First-principles data

According to DFT-HSE06, a vacancy of O next to a vacancy of Si in alpha-quartz SiO2 (space group P3221) (remark: v_O–v_Si(-4) may not be converged; v_Si(-4) may not be converged) has a binding energy (energy released on pairing) for Fermi energy at the conduction band edge of 0.97 eV.
At the DFT-HSE06 level, the V_O–V_O complex in ferroelectric orthorhombic hafnium oxide shows a binding energy (energy released on pairing) for (V_O–V_O)^4+ from V_O^2+ + V_O^2+ of -0.15 eV, a binding energy (energy released on pairing) for (V_O–V_O)^2+ from V_O^1+ + V_O^1+ of -0.03 eV, a binding energy (energy released on pairing) for (V_O–V_O)^1+ from V_O^0 + V_O^1+ of 0.12 eV, a binding energy (energy released on pairing) for (V_O–V_O)^0 from V_O^0 + V_O^0 of 0.07 eV, a binding energy (energy released on pairing) for (V_O–V_O)^2- from V_O^1- + V_O^1- of 0.38 eV and a binding energy (energy released on pairing) for (V_O–V_O)^4- from V_O^2- + V_O^2- of 0.59 eV.
At the DFT-HSE06 level, S on Si's site next to Se on Si's site in diamond cubic Si (space group Fd-3m) shows a binding energy (energy released on pairing) for (S_Si–Se_Si)^2+ from S_Si^1+ + Se_Si^1+ of 2.05 eV, a binding energy (energy released on pairing) for (S_Si–Se_Si)^1+ from S_Si^1+ + Se_Si^0 of 2.18 eV and a binding energy (energy released on pairing) for (S_Si–Se_Si)^0 from S_Si^0 + Se_Si^0 of 2.08 eV.
At the DFT-HSE06 level, the Nb_W–P_Se complex in 2H-tungsten diselenide (space group #194) shows a binding energy (energy released on pairing) for (Nb_W–P_Se)^0 from Nb_W^1- + P_Se^0 + h⁺ of 0.02 eV, a binding energy (energy released on pairing) for (Nb_W–P_Se)^1- from Nb_W^1- + P_Se^0 of -0.16 eV and a binding energy (energy released on pairing) for (Nb_W–P_Se)^2- from Nb_W^1- + P_Se^1- of -0.65 eV.
At the DFT-HSE06 level, the N_O–Zn_i complex in wurtzite zinc oxide (remark: the host may rearrange around N_O(+3)) shows a binding energy (energy released on pairing) for Fermi energy at the valence band edge of -1.14 eV.
At the PBE0 level, La on Hf's site next to Y on Zr's site in HfZrO4 (space group Pc) (an ordered alloy) shows a binding energy (energy released on pairing) for (La_Hf–Y_Zr)^2- from La_Hf^1- + Y_Zr^1- of -0.09 eV.
According to PBE0, the B_Si–H_i complex in sinoite (disilicon dinitride oxide) (remark: B_Si–H_i(-2) is lower with its parts further apart) has a binding energy (energy released on pairing) for (B_Si–H_i)^2- from B_Si^1- + H_i^1- of -0.68 eV.
At the DFT-HSE06 level, the Cl_O–Na_Cu complex in cuprite (cuprous oxide) (remark: Cl_O–Na_Cu(-1) has rearranged away from the named sites; the host may rearrange around Cl_O(-1)) shows a binding energy (energy released on pairing) for Fermi energy at the conduction band edge of 0.30 eV.
According to DFT-HSE06, the Ti_Hf–V_O complex in hafnium silicate (HfSiO4) (space group #141) (remark: some electrons of Ti_Hf–v_O(-3) may be the host's own) has a binding energy (energy released on pairing) for (Ti_Hf–V_O)^3- from Ti_Hf^1- + V_O^2- of 0.29 eV.
According to DFT-HSE06, the O_As–H_i complex in zincblende gallium arsenide (remark: the host may rearrange around O_As(-1)) has a binding energy (energy released on pairing) for Fermi energy at the conduction band edge of 1.15 eV.
According to DFT-HSE06, the F_O–V_Ga complex in beta-gallium oxide (space group #12) (remark: v_Ga(+2) can rearrange into a lower defect; the host may rearrange around v_Ga(+2); v_Ga can rearrange into a lower defect) has a binding energy (energy released on pairing) for Fermi level at the host's own trapped hole's level of -0.77 eV.
At the DFT-HSE06 level, the N_O–Y_Ti complex in anatase titanium dioxide (space group #141) (remark: N_O–Y_Ti(+6) may not be converged; the host may rearrange around N_O–Y_Ti(+6); the host may rearrange around N_O(+7); N_O(+7) may not be converged; the host may rearrange around Y_Ti(+1)) shows a binding energy (energy released on pairing) for Fermi level at the host's own trapped hole's level of -0.88 eV.